DFT results

Task: estimate the GGA-PBEsol result for LiBaAs [P-6m2] (at 0.5 GPa).
Answer: minimum optical phonon frequency ω_min at the Γ point (imaginary modes negative) 81.00 cm^-1, Tr(κ_L)/3 at 300 K 3.624 W/(m·K), phonon thermal conductivity perpendicular to the c-axis at 300 K 3.528 W/(m·K), κ_L along the c axis at 300 K 3.816 W/(m·K) and mean κ_lat of the monoisotopic crystal at T = 300 K 3.649 W/(m·K)

Q: What does SevenNet-l3i5 (machine-learned potential) give for TiW₃Al₂C₂ [P3m1]?
A: The minimum optical phonon frequency ω_min at the Γ point (imaginary modes negative) is 41.19 cm^-1.

Task: estimate the PET-MAD-S 1.6 (machine-learned potential) result for InPS₄ [I-4].
Answer: minimum optical phonon frequency ω_min at the Γ point (imaginary modes negative) 83.51 cm^-1

Task: estimate the r²SCAN result for InAuPdSn [P3m1].
Answer: minimum optical phonon frequency ω_min at the Γ point (imaginary modes negative) 78.04 cm^-1

Q: What does GGA-PBEsol give for CaSn₂Sb₂ [P-3m1]?
A: The minimum optical phonon frequency ω_min at the Γ point (imaginary modes negative) is 36.92 cm^-1.

Q: What does PET-OMAD-S+D3(BJ) (machine-learned potential) give for CdZnS2 [P-4m2] (+2.4% biaxial strain in the (001) plane, other dimensions held)?
A: The minimum optical phonon frequency ω_min at the Γ point (imaginary modes negative) is 72.37 cm^-1.

Q: What does GGA-PBEsol give for K₂SrC₂O₆ [R-3m]?
A: The minimum optical phonon frequency ω_min at the Γ point (imaginary modes negative) is 63.12 cm^-1, the direction-averaged optical dielectric constant is 2.549, the isotropically averaged refractive index n(λ → ∞) is 1.597 and the birefringence n_∥ − n_⊥ relative to the optic axis is -0.163.

Task: estimate the GGA-PBEsol result for W2RuPt [Pmm2].
Answer: minimum optical phonon frequency ω_min at the Γ point (imaginary modes negative) 91.79 cm^-1, electron-phonon mass enhancement parameter λ 0.641 and electron mean free path (EMFP) at 300 K 4.729 nm

Q: What does GGA-PBEsol give for MgZn₂O₃ [I-4m2] (under biaxial strain of -1% in the (100) plane)?
A: The minimum optical phonon frequency ω_min at the Γ point (imaginary modes negative) is 116.6 cm^-1, the Tr(κ_L)/3 at 300 K is 31.19 W/(m·K), the phonon thermal conductivity perpendicular to the c-axis at 300 K is 34.60 W/(m·K) and the mean κ_lat of the monoisotopic crystal at T = 300 K is 33.60 W/(m·K).

Task: estimate the MACE-MPA-0 (machine-learned potential) result for WMoCAl [P3m1].
Answer: minimum optical phonon frequency ω_min at the Γ point (imaginary modes negative) 100.1 cm^-1

Task: estimate the GGA-PBEsol result for CdHgS2 [P-4m2].
Answer: minimum optical phonon frequency ω_min at the Γ point (imaginary modes negative) 34.00 cm^-1

Task: estimate the MACE-MPA-0 (machine-learned potential) result for Hf₂CO [R-3m].
Answer: minimum optical phonon frequency ω_min at the Γ point (imaginary modes negative) 95.33 cm^-1

Task: estimate the GGA-PBE result for B2AsSb [P-4m2] (+2.4% biaxial strain in the (001) plane).
Answer: minimum optical phonon frequency ω_min at the Γ point (imaginary modes negative) 156.4 cm^-1

Q: What does PET-OMat-S (machine-learned potential) give for ordered Hf₀.₂₅Zr₀.₅Ti₀.₂₅N [P4/mmm]?
A: The minimum optical phonon frequency ω_min at the Γ point (imaginary modes negative) is 157.3 cm^-1.

Q: What does PET-OMAD-S (machine-learned potential) give for BeZnS₂ [P3m1]?
A: The minimum optical phonon frequency ω_min at the Γ point (imaginary modes negative) is 111.1 cm^-1, the Tr(κ_L)/3 at 300 K is 32.07 W/(m·K), the phonon thermal conductivity perpendicular to the c-axis at 300 K is 35.60 W/(m·K), the κ_L along the c axis at 300 K is 24.99 W/(m·K) and the mean κ_lat of the monoisotopic crystal at T = 300 K is 34.82 W/(m·K).

Q: What does GGA-PBEsol give for VNbCB [R3m]?
A: The minimum optical phonon frequency ω_min at the Γ point (imaginary modes negative) is 211.8 cm^-1, the ab-plane electron-phonon resistivity at 300 K is 36.55 μΩ·cm, the phonon-limited resistivity along the c axis at 300 K is 36.03 μΩ·cm, the electron-phonon mass enhancement parameter λ is 0.725 and the electron mean free path (EMFP) at 300 K is 3.423 nm.

Q: What does MACE-MPA-0 (machine-learned potential) give for AgCuIn₂ [Pmm2]?
A: The minimum optical phonon frequency ω_min at the Γ point (imaginary modes negative) is 36.95 cm^-1.

Q: What does PET-OMAD-S (machine-learned potential) give for CrB-type calcium monosilicide ((001) biaxial strain, ε_∥ = +1.6%, ε_⊥ = 0)?
A: The minimum optical phonon frequency ω_min at the Γ point (imaginary modes negative) is 149.8 cm^-1.

Q: What does PET-OMAD-S (machine-learned potential) give for NbTa₂ [P-3m1]?
A: The minimum optical phonon frequency ω_min at the Γ point (imaginary modes negative) is 81.77 cm^-1.

Q: What does r²SCAN give for HfVWC₂ [R3m]?
A: The minimum optical phonon frequency ω_min at the Γ point (imaginary modes negative) is 100.8 cm^-1.

Q: What does MACE-MPA-0 (machine-learned potential) give for HgSiNAs [P3m1]?
A: The minimum optical phonon frequency ω_min at the Γ point (imaginary modes negative) is 41.64 cm^-1.

Task: estimate the GGA-PBEsol result for NbRuCo2 [P4/mmm].
Answer: minimum optical phonon frequency ω_min at the Γ point (imaginary modes negative) 162.7 cm^-1, ab-plane electron-phonon resistivity at 300 K 17.82 μΩ·cm, phonon-limited resistivity along the c axis at 300 K 13.93 μΩ·cm, electron-phonon mass enhancement parameter λ 0.510 and electron mean free path (EMFP) at 300 K 5.536 nm

Q: What does MACE-MPA-0 (machine-learned potential) give for MoSb [P-6m2]?
A: The minimum optical phonon frequency ω_min at the Γ point (imaginary modes negative) is 208.4 cm^-1.

Q: What does GGA-PBEsol give for ordered Mg₀.₇₅Zn₀.₂₅O [Cmmm] (under biaxial strain of -1% in the (001) plane)?
A: The minimum optical phonon frequency ω_min at the Γ point (imaginary modes negative) is 160.5 cm^-1.